First-principles data

- B33 ZrAl, temperature: 1200: PET-MAD average coefficient of linear thermal expansion between 300 K and 1200 K from MD simulations using a universal machine-learning potential 10.4 ×10⁻⁶ K⁻¹, α_max − α_min among the a, b and c axes (300 K to 1200 K, uMLIP-MD) 5.8 ×10⁻⁶ K⁻¹